DFT results

Formula & Symmetry & System & Method & Result \\
\hline
MgBeSi2P4 & I-4 & compare: mixture & PBEsol against the same mixture relaxed again & energy above the competing phase assemblage at the GGA-PBEsol level 53 meV/atom \\
ordered CoSeBr₀.₅Cl₀.₅ & P1̄ & - & r2SCAN+rVV10 & average distance between Cl and its 3 nearest neighbours 2.365 Å \\
PbAuEr & F4̄3m & - & r2SCAN & density of states at the Fermi energy including spin-orbit interaction 0.06 per eV per atom \\
Al₇S₁₀ & R32 & - & r2SCAN & interstitial electron count per f.u. 0.41 \\